DFT results

PdSbAs [P213] by r2SCAN => reflectance at 450 nm 59 %, reflectance at 550 nm 61 %, reflectance at 633 nm 59 %, reflectance at 650 nm 59 %
orthorhombic barium strontium copper arsenide BaSrCu2As4 [Amm2] by r2SCAN => reflectance at 450 nm 34 %, reflectance at 550 nm 39 %, reflectance at 633 nm 45 %, reflectance at 650 nm 47 %
orthorhombic tantalum vanadium boride Ta2VB4 [Immm] by r2SCAN => reflectance at 450 nm 50 %, reflectance at 550 nm 49 %, reflectance at 633 nm 51 %, reflectance at 650 nm 52 %
tetragonal magnesium nickel antimonide MgNi7Sb2 [I4/mmm] by r2SCAN => reflectance at 450 nm 54 %, reflectance at 550 nm 62 %, reflectance at 633 nm 68 %, reflectance at 650 nm 68 %
monoclinic palladium phosphide Pd5P2 [C2/c] by r2SCAN => reflectance at 450 nm 41 %, reflectance at 550 nm 51 %, reflectance at 633 nm 55 %, reflectance at 650 nm 55 %
triclinic nickel boride Ni2B [P-1] by r2SCAN => reflectance at 450 nm 49 %, reflectance at 550 nm 53 %, reflectance at 633 nm 56 %, reflectance at 650 nm 56 %
monoclinic Sr-Zn-Ga compound Sr3Zn2Ga4 [C2/m] by r2SCAN => reflectance at 450 nm 28 %, reflectance at 550 nm 52 %, reflectance at 633 nm 61 %, reflectance at 650 nm 62 %
tetragonal Sr-Pd-Zn-Sn compound Sr2Pd4ZnSn3 [P-4m2] by r2SCAN => reflectance at 450 nm 45 %, reflectance at 550 nm 64 %, reflectance at 633 nm 64 %, reflectance at 650 nm 66 %
monoclinic Zn-Ga-Sn compound ZnGa3Sn [P21/m] by r2SCAN => reflectance at 450 nm 80 %, reflectance at 550 nm 81 %, reflectance at 633 nm 82 %, reflectance at 650 nm 82 %
tetragonal uranium nickel phosphide UNi2P2 [I4/mmm] by r2SCAN => reflectance at 450 nm 41 %, reflectance at 550 nm 51 %, reflectance at 633 nm 56 %, reflectance at 650 nm 56 %
orthorhombic copper germanide Cu3Ge [Imm2] by r2SCAN => reflectance at 450 nm 64 %, reflectance at 550 nm 70 %, reflectance at 633 nm 69 %, reflectance at 650 nm 69 %
LaCuBi2 [P4/nmm] by r²SCAN+rVV10 => reflectance at 450 nm 54 %, reflectance at 550 nm 49 %, reflectance at 633 nm 50 %, reflectance at 650 nm 50 %